{"formula": "lithium silicide Li3Si", "sg": "P6_3/mmc", "xc": "PBE", "net magnetic moment [μB/formula unit]": 0.00}
{"formula": "dioptase (CuSiO3·H2O)", "xc": "r2SCAN+U", "net magnetic moment [μB/formula unit]": 0.00}
{"formula": "NaCaSn3GeAs4", "sg": "R3m", "xc": "r2SCAN+rVV10", "net magnetic moment [μB/formula unit]": 0.00}
{"formula": "ruthenium mercury carbide Ru3HgC", "sg": "Pm-3m", "xc": "PBE", "remark": "another spin order may be lower", "net magnetic moment [μB/formula unit]": 0.73}
{"formula": "CuZn2P2O8", "sg": "P-1", "xc": "HSE06", "remark": "other calculations of this phase find no net moment", "net magnetic moment [μB/formula unit]": 1.00}
{"formula": "Ir10CoNi", "sg": "Cm", "xc": "r2SCAN", "remark": "another spin order may be lower", "net magnetic moment [μB/formula unit]": 3.64}
{"formula": "Sb16Se21S3", "sg": "P-1", "xc": "r2SCAN+rVV10", "net magnetic moment [μB/formula unit]": 0.00}
{"formula": "cesium tetrachloromercurate (Cs2HgCl4)", "sg": "I4/mmm", "xc": "HSE06", "net magnetic moment [μB/formula unit]": 0.00}